Task: estimate the GGA-PBEsol result for Au₃In₂Pd₂ in C2/m, monoclinic.
Answer: cell volume 241.6 Å³ and number of atoms in the cell 14

Task: estimate the HSE06+D3(BJ) result for Se₆TaTi₂ in C2/m, monoclinic.
Answer: volume of the conventional unit cell 374.9 Å³ and number of formula units Z 2